Calculated properties

We ran r2SCAN+rVV10 on Bi5O7I (Ibca) and found that its energy above the hull (EAH) is 0.0 meV per atom, its atomization energy per atom is 3.94 eV/atom, its density ρ is 8.57 g/cc and its formation energy with SOC is -1.156 eV/atom.

When SrCrF6 (Fm-3m) is calculated with r2SCAN+U, the energy above the hull (EAH) is 43 meV per atom and the density ρ is 2.77 g/cc.